Calculated properties

Crystal, Symmetry, Functional, Result
Fr4LiNa3Te4, I-42m, DFT-HSE06, cell volume V (24 atoms) 974.6 Å³
FePRe, Pnma, DFT-PBEsol, cell volume V (Z = 4) 138.4 Å³